beta-platinum(IV) oxide [Pnnm], -4.5% [001] uniaxial strain, lateral dimensions fixed; GGA-PBEsol; E_strain: 33.88 meV per atom; applied uniaxial stress (σ > 0 for tension): -22.16 GPa
Ca2Ni9Zr [R-3m]; r2SCAN + spin-orbit coupling; spin contribution to the magnetization: 0.16 T
BaCaZnBi2 [Cmc21]; HSE; theoretical energy band gap: 0.44 eV
Ag2AuI6Pd [P-1]; r2SCAN+rVV10 shifted to the HSE06 gap; theoretical absorption onset relative to the band gap: 0.14 eV; direct optical absorption onset E_onset at 10 μm⁻¹: 0.66 eV; α_direct at λ = 589 nm: 23 per μm; ideal solar cell efficiency for a 0.5 μm thick absorber with direct absorption only: 13.9 %